Simulation summary

Compound  Symmetry  Theory  Remark  Structural energy difference relative to the Pnma form [meV atom⁻¹]
USb2  Pa-3, cubic  DFT-LDA  doubtful: it includes the strain energy of another functional's geometry  566.5